crystal	space group	case	functional	remark	result
LiCu2Si(110)	Fm-3m	-	DFT-r2SCAN	-	work function Φ 4.14 eV
PdIn4(101)	P4/nbm	4.3 Å film	rMS-RPBEl	doubtful: it includes the strain energy of another functional's geometry	surface energy 0.55 J m-2
TiAu4Zn3	P4/mmm	-	DFT-r2SCAN	-	average volume per atom 16.0 Å³/atom
Ce2AcUO8	Pmmm	-	DFT-HSE06	-	calculated band gap 2.12 eV
RbK2P	Fm-3m	-	r2SCAN+D3(BJ)	-	calculated smallest valence-to-conduction band gap at the same k-point 1.791 eV
Cs8HgTl4In6	R-3	no spin	r2SCAN+rVV10	-	G 7 GPa; modulus of elasticity in tension 17.5 GPa
Sn2Se3S	P-1	-	r2SCAN + SOC	The undoped crystal's own electrons and holes change the coefficient by 10 μV/K or more up to 10¹⁸ per cm³ at 600 K and up to 10¹⁹ at 900 K, and the second set's often at heavier doping and lower temperature too. Those values, of which some even have their sign reversed, hang on the gap, and on giving electrons and holes the same relaxation time. r2SCAN usually makes a gap too narrow. HSE06 gives these bands a gap of 1.06 eV	undoped electrical conductivity over relaxation time along the best-conducting direction at 600 K 0.020 ×10¹⁸ per Ω m s; undoped electrical conductivity over relaxation time along the best-conducting direction at 900 K 0.36 ×10¹⁸ per Ω m s; undoped electrical conductivity over relaxation time along the second principal axis at 600 K 0.018 ×10¹⁸ per Ω m s; undoped electrical conductivity over relaxation time along the second principal axis at 900 K 0.34 ×10¹⁸ per Ω m s; σ3/τ (undoped, 600 K) 0.013 ×10¹⁸ per Ω m s; σ3/τ (undoped, 900 K) 0.23 ×10¹⁸ per Ω m s
NaCl-type RbH	-	-	r2SCAN+rVV10 shifted to the HSE06 gap	-	E_onset (direct absorption, α = 10/μm) 4.10 eV; direct optical absorption coefficient α at λ = 589 nm 0.00 per μm; ideal solar cell efficiency for a 0.5 μm thick absorber with direct absorption only 0.1 %
Pd5AuZn6	Cmmm	-	DFT-r2SCAN	-	colour parameter L* 80; CIELAB a* (+ red, − green) 4; b* 11; colour coordinate C* (CIELAB) 12
CdSnP2 chalcopyrite	-	-	DFT-r2SCAN	signs depend on the cell's orientation	d14 (SHG) 129 pm/V
Y5Se6	C2/m	-	r2SCAN+rVV10	-	electron occupation of the 4d subshell per yttrium atom 2.1; electron occupation of the 4p subshell per selenium atom 4.6; centroid of the occupied Se 4p PDOS (EF = 0) -4.59 eV
Sr2O(CN2)	R-3m	at 300 K	DFT-r2SCAN	-	frequency ω at which the normalized cumulative κL reaches 50% 61 cm⁻¹; frequency ω at which the normalized cumulative κL reaches 90% 158 cm⁻¹